We ran DFT-LDA on CaGaSrZn [F-43m] and found that its cell volume V is 394.4 Å³ and its number of formula units Z is 4.

We ran r2SCAN meta-GGA on Hf₅IrSb₂ [I4/mcm] and found that its cell volume V is 668.8 Å³, its number of atoms in the cell is 32 and its volume per atom is 20.90 Å³.

We ran GAM on CaZn2GeSi [I-4m2] and found that its cell volume V is 188.7 Å³ and its number of formula units Z is 2.

We ran HSE06 hybrid DFT on Ti2VAu [P4/mmm] and found that its cell volume V is 62.91 Å³ and its number of atoms in the cell is 4.

When magnesium metasilicate [C2/m] is calculated with r2SCAN+D3(BJ)-ATM, the cell volume V is 197.7 Å³ and the number of formula units Z is 4.

When Cs₂O₃Pb [Cmcm] is calculated with r2SCAN meta-GGA, the cell volume V is 543.4 Å³ and the number of formula units Z is 4.

We ran r2SCAN+rVV10 on InI [Cmcm] and found that its cell volume V (Z = 4) is 288.0 Å³.

We ran GFN1-xTB (tight binding) on AlInP₂ [I-42d] and found that its cell volume V (16 atoms) is 379.9 Å³ and its volume per atom is 23.74 Å³.

We ran OFR2 on KTlCdSnTe4 [I222] and found that its cell volume V (16 atoms) is 519.7 Å³.

When AsLa₄Te₃ [Cmmm] is calculated with PET-OMAD-S (machine-learned potential), the cell volume V (16 atoms) is 507.0 Å³.

When P₂Pb₂S₇ [C2] is calculated with PET-OMat-S (machine-learned potential) (remark: doubtful: it relaxed to a cell whose proportions differ from the given one's by over 8%), the cell volume V is 607.1 Å³, the number of atoms in the cell is 22 and the volume per atom is 27.60 Å³.

We ran r2SCAN+rVV10 on calcite-type chromium borate and found that its cell volume V (hexagonal axes) is 257.4 Å³, its number of atoms in the cell is 30 and its volume per atom is 8.580 Å³.